Simulation summary

compound  space group  functional  result
NaCu₃OS  R3m  PBE+U+D3  unit cell volume (hexagonal axes, 18 atoms) 327.5 Å³
YRu₃P₄ (yttrium ruthenium phosphide)  Pnnm  r2SCAN+rVV10  unit cell volume (Z = 2) 258.7 Å³; volume per atom 16.17 Å³
CrSe  Cmcm  r2SCAN  unit cell volume (Z = 4) 154.2 Å³
ScInN₂ (scandium indium nitride)  P4/mmm  RPBE+SOC  unit cell volume 50.50 Å³; number of formula units Z 1
α-CsSnBr₃  -  PET-OMAD-S (machine-learned potential)  unit cell volume (Z = 1) 190.7 Å³
InGa₂AlP₂N₂  P2  r2SCAN  unit cell volume 131.1 Å³; number of formula units Z 1
Hf₂VSe₃Te₃  Cm  r2SCAN+D3(BJ)  unit cell volume 478.9 Å³; number of formula units Z 2
LaTh₂Sb₃Te  Cc  r2SCAN+rVV10  unit cell volume 859.9 Å³; number of formula units Z 4
LaTiNO2  I212121  PBE  unit cell volume (20 atoms) 250.9 Å³; volume per atom 12.55 Å³
Pd₇SnS (palladium tin sulfide)  Amm2  PBEsol  unit cell volume 274.3 Å³; number of atoms in the cell 18
Na₃Ca₂UO₆ (sodium calcium uranium oxide)  C2/m  r2SCAN+U  unit cell volume 331.2 Å³; number of atoms in the cell 24
NiC (nickel carbide)  Cmcm  SCAN  unit cell volume (8 atoms) 64.49 Å³; volume per atom 8.061 Å³